DFT results

At the DFT-HSE06 level, N 1s in NZn3Zr3 (space group Fd-3m) shows an electron binding energy with the Fermi level taken as zero of 396.61 eV.